Calculated properties

## Ca2Ni3PtAs4 [P-4m2]
r²SCAN results
unit cell volume: 168.2 Å³
number of atoms in the cell: 10
volume per atom: 16.82 Å³

## Föppl-structure lithium peroxide
GGA-PBEsol results
unit cell volume (8 atoms): 65.36 Å³

## BaLa5Sb6 [C2/m]
MACE-MPA-0 (machine-learned potential) results
unit cell volume (Z = 2): 884.0 Å³

## ZnSnO<sub>3</sub> (zinc metastannate) [I4/mcm, #140]
GGA-PBEsol results
unit cell volume (Z = 4): 235.3 Å³

## LiFe6Ge4 [R-3m]
GGA-PBEsol results
unit cell volume (hexagonal axes, Z = 3): 408.2 Å³

## Cu<sub>4</sub>Zr<sub>6</sub>TiSc [I4mm, #107]
GGA-PBEsol results
unit cell volume: 435.3 Å³
number of formula units Z: 2

## Sn2SiPTe2 [P-4m2]
optB88-vdW results
unit cell volume (Z = 1): 163.0 Å³

## Ga2Al5As4Sb3 [R3m]
r²SCAN results
unit cell volume (hexagonal axes): 1072 Å³
number of formula units Z: 3

## thortveitite (Sc2Si2O7) [C2/m]
SevenNet-0 (machine-learned potential) results
unit cell volume: 260.3 Å³
number of formula units Z: 2

## BiBa<sub>6</sub>P<sub>3</sub> [P2<sub>1</sub>/m, #11]
r2SCAN+rVV10 results
unit cell volume (Z = 2): 803.0 Å³

## Sc2NiAg [P4/mmm]
SevenNet-0 (machine-learned potential) results
unit cell volume: 72.88 Å³
number of formula units Z: 1

## Hf3Ta2C4 [P-3m1]
r²SCAN results
unit cell volume (Z = 1): 116.4 Å³
volume per atom: 12.93 Å³